Computed values

Crystal, Space group, Method, Remark, Magnetic moment [μB/formula unit]
NaFeO3, R-3, r2SCAN, -, 0.00
Ba3 O5 Ti1, "Amm2, no. 38", r2SCAN, -, 0.00
C39 Nb34 Yb6, "I4/m, no. 87", r2SCAN, -, 0.00
Ag2 Cr1 In1 O4, "C2/m, no. 12", PBEsol+U, not the ground state, 0.00
Cu2Zn2S3, P-6m2, r2SCAN, -, 0.00
Ca1 I1 N1 Zn1, "Pmma, no. 51", r2SCAN, -, 0.00
Cu3 Fe2 Mg1 O8, "R-3m, no. 166", r2SCAN+U, -, 5.00
Cs8KYZr3As8, C2, r2SCAN, -, 0.00
Tl2CdSnS4, Pmma, r2SCAN, -, 0.00
As7 La2 Ni9 V3, "P-6, no. 174", PBE, -, 0.00
F9 K1 Zr2, "P-3m1, no. 164", PBE, -, 0.00
Bi1 Rb1 Te2, "R-3m, no. 166", r2SCAN, -, 0.00
Al1 Ge4 Pd1 Pt3 Ti3, "R3m, no. 160", r2SCAN, -, 0.00
Sb2 Zn1 Zr5, "Cmcm, no. 63", r2SCAN+rVV10, -, 0.00
RuRh4Co5, P4/mmm, r2SCAN, another spin order may be lower, 17.40
Ca1 Cr1 S2, "P4/nmm, no. 129", PBEsol, another spin order may be lower, 3.64